First-principles data

| Compound | Space group | Method | Result |
|---|---|---|---|
| AlWS4 | No. 65 | r²SCAN | cell volume V 228.5 Å³; number of formula units Z 2 |
| CdSbP | No. 160 | vdW-DF-C09 | cell volume V (hexagonal axes) 210.1 Å³; number of formula units Z 3 |
| Hf2AlN | R-3m | MACE-MPA-0 (machine-learned potential) | cell volume V (hexagonal axes) 188.4 Å³; number of atoms in the cell 12 |
| Mo5Ag4O17 | No. 2 | HSE06 | cell volume V 747.8 Å³; number of formula units Z 2 |
| TcLaN3 | No. 15 | r²SCAN | cell volume V (Z = 8) 644.8 Å³ |
| Pt2PaLi2 | No. 166 | r²SCAN | cell volume V (hexagonal axes) 258.4 Å³; number of atoms in the cell 15; volume per atom 17.23 Å³ |
| Zn3Cd | R-3m | GGA-PBEsol | cell volume V (hexagonal axes) 194.0 Å³; number of formula units Z 3; volume per atom 16.16 Å³ |
| Pd2Sc3Y2 | No. 12 | r²SCAN | cell volume V (Z = 2) 331.5 Å³ |
| MgH2F4 | Pnnm | r2SCAN+rVV10 | cell volume V 143.6 Å³; number of atoms in the cell 14 |
| Sm9Fe8Ge12O48 | P1 | r2SCAN+U | cell volume V 966.4 Å³; number of atoms in the cell 77; volume per atom 12.55 Å³ |
| ReTa8 | No. 139 | GGA-PBEsol | cell volume V 309.7 Å³; number of atoms in the cell 18 |
| LiH | Fm-3m | GGA-PBE | cell volume V 64.34 Å³; number of formula units Z 4 |
| Al2CuPt3 | No. 156 | OFR2 | cell volume V 87.02 Å³; number of formula units Z 1 |
| NaLaIn2Br6 | R3 | r²SCAN | cell volume V (hexagonal axes, 30 atoms) 1105 Å³ |
| Mo3WTe6S2 | No. 6 | rev-vdW-DF2 | cell volume V 285.4 Å³; number of formula units Z 1 |
| In3GeBi | P21/m | HSE06 | cell volume V (10 atoms) 266.2 Å³; volume per atom 26.62 Å³ |